Simulation summary

Mn3LiO4 (space group P-4m2, No. 115) by DFT (r2SCAN) => net magnetic moment per formula unit 0.00 μB
KCdN3O6 (space group R3, No. 146) by DFT (r2SCAN) => magnetic moment 0.00 μB per formula unit
Rh6Nb2B (space group R-3m, No. 166) by DFT (r2SCAN) => net magnetic moment per formula unit 0.00 μB
AcAg2NaF8 (space group I422, No. 97) by DFT (r2SCAN) => magnetic moment 0.00 μB/formula unit